- MoPt2Co (#123): HSE12s unit cell volume (4 atoms) 58.47 Å³
- CdSnS2 (#99): LDA unit cell volume (Z = 1) 90.40 Å³
- YScPb (#139): GGA-PBEsol unit cell volume 317.5 Å³, number of atoms in the cell 12
- LiCd3 (I4/mmm): GGA-PBEsol unit cell volume (8 atoms) 151.9 Å³
- Ba2BiPO6 (#225): HSE06 unit cell volume (40 atoms) 536.8 Å³, volume per atom 13.42 Å³
- NaPd3H4 (P-43m): r²SCAN unit cell volume (8 atoms) 80.24 Å³
- K2UO4 (#139): r²SCAN unit cell volume (14 atoms) 248.6 Å³, volume per atom 17.76 Å³
- La8AgGa2 (#12): GGA-PBEsol unit cell volume (22 atoms) 646.9 Å³, volume per atom 29.41 Å³
- matlockite-type BaFCl (#129): HSE12s unit cell volume (6 atoms) 140.0 Å³, volume per atom 23.34 Å³
- La2AgN2O (#12): GGA-PBEsol unit cell volume (Z = 4) 391.3 Å³
- Ti2AgZn (P4/mmm): MACE-MPA-0 (machine-learned potential) unit cell volume 65.97 Å³, number of formula units Z 1, volume per atom 16.49 Å³
- CaEuS2 (#123): r²SCAN unit cell volume (Z = 1) 97.28 Å³
- thoreaulite (SnTa2O6): r²SCANh unit cell volume (36 atoms) 470.2 Å³, volume per atom 13.06 Å³
- AgNb3S6 (#193): r²SCAN unit cell volume 397.2 Å³, number of atoms in the cell 20, volume per atom 19.86 Å³
- InP: GGA-PBEsol unit cell volume (Z = 4) 202.5 Å³, volume per atom 25.32 Å³
- Ba2Pd6GaAs (#166): r²SCAN unit cell volume (hexagonal axes, Z = 3) 657.5 Å³
- TaNb3P4 (#25): GGA-PBE unit cell volume 128.4 Å³, number of formula units Z 1
- Cs3Mo2Cl9 (#194): r²SCAN+U+rVV10 unit cell volume 817.6 Å³, number of formula units Z 2
- InGa2N3 (#44): PET-MAD-S 1.6 (machine-learned potential) unit cell volume 151.8 Å³, number of atoms in the cell 12
- AgBiS2 (C2/c): r²SCAN unit cell volume 373.9 Å³, number of atoms in the cell 16
- LaIrSb (#62): r²SCAN unit cell volume (Z = 4) 280.3 Å³
- Na2CdSiSe2Te2 (C2): r²SCAN unit cell volume (Z = 2) 453.9 Å³, volume per atom 28.37 Å³
- Nb2CI2 (#164): r²SCAN+D4 unit cell volume (5 atoms) 108.0 Å³, volume per atom 21.60 Å³
- orthorhombic Ni4B3: LAK unit cell volume 238.3 Å³, number of atoms in the cell 28